DFT results

compound; symmetry; case; functional; remark; result; measured
Ti3Au5; P4/mmm, no. 123; -; DFT (r2SCAN); -; density ρ 13.8 g cm⁻³; -
amorphous Ge17Te63Se20; -; -; r²SCAN+rVV10; a learned potential made the glass; density ρ 5.20 g cm⁻³; -
body-centered cubic barium metal; -; nonmagnetic calculation; DFT (r2SCAN); -; density ρ 3.51 g cm⁻³; Ba (bcc, Im-3m): density 3.58 g/cm³
La2CoAg; P2/m, no. 10; -; DFT (r2SCAN); -; "density ρ 7.576 g cm⁻³; average nearest-neighbour interatomic distance 2.897 Å; a-axis lattice constant 3.649 Å; cell parameter along the b axis 3.575 Å; cell parameter along the c axis 7.532 Å; conventional unit cell angle β 97.43 deg"; -
glassy Nb–Ta–Ti–Te–O (8.9 at.% Nb, 7.9 at.% Ta, 4.3 at.% Ti, 9.5 at.% Te and 69.5 at.% O); -; -; r²SCAN+rVV10; a learned potential made the glass; "density ρ 5.477 g cm⁻³; Young's modulus E 65.514 GPa; average cation coordination number 5.082; mean bond length 1.951 Å; per-atom formation energy -2.444 eV per atom"; -
GaTeCl; Pnma; -; r²SCAN+rVV10; -; "density ρ 4.30 g cm⁻³; ΔE vs. competing phases 15 meV/atom; cohesive energy Ec 3.14 eV per atom"; GaTeCl (phase not stated): density 4.17 g/cm³
CaY3Ir; P21/m; -; DFT (r2SCAN); -; density ρ 5.43 g cm⁻³; -
KBa2LaF8; I4/mmm, no. 139; -; DFT (r2SCAN); -; "density ρ 4.51 g cm⁻³; ΔE vs. competing phases 10 meV/atom; cohesive energy Ec 5.40 eV per atom"; -
Ca3La3Sn4; Amm2; -; DFT (r2SCAN); -; density ρ 5.17 g cm⁻³; -
Mg2GeSiSb4; I-4, no. 82; -; DFT (r2SCAN); -; "density ρ 4.286 g cm⁻³; average nearest-neighbour interatomic distance 2.655 Å; a-axis lattice constant 6.409 Å; cell parameter along the c axis 12.01 Å; Sb-site bond length averaged over the 4 nearest neighbours 2.721 Å"; -
Ba3Cu2Ga; Cmcm; -; DFT (r2SCAN); -; "density ρ 4.47 g cm⁻³; ΔE vs. competing phases 19 meV/atom; cohesive energy Ec 2.96 eV per atom; DOS(EF) 0.65 per eV per atom"; -
In2BrCl; Pmc21; -; r²SCAN+rVV10; -; "density ρ 4.79 g cm⁻³; ΔE vs. competing phases 16 meV/atom; cohesive energy Ec 2.88 eV per atom"; -
ZnTaO3; P-1, no. 2; -; r²SCAN+rVV10; -; "density ρ 7.20 g cm⁻³; ΔE vs. competing phases 143 meV/atom; cohesive energy Ec 6.13 eV per atom"; -
amorphous Al65Si13Hf12Sr10 oxide; -; -; r²SCAN+rVV10; a learned potential made the glass; density ρ 4.03 g cm⁻³; -
glassy Zr–Hf–Mg–O (17.5 at.% Zr, 12.6 at.% Hf, 4.9 at.% Mg and 65 at.% O); -; -; r²SCAN+rVV10; a learned potential made the glass; "density ρ 6.711 g cm⁻³; Young's modulus E 137.171 GPa; average cation coordination number 6.215; mean bond length 2.108 Å; per-atom formation energy -3.608 eV per atom"; -
wurtz-stannite Cu2CdSiSe4; -; -; r²SCAN+rVV10; -; "density ρ 5.48 g cm⁻³; ΔE vs. competing phases -1 meV/atom; cohesive energy Ec 3.60 eV per atom"; -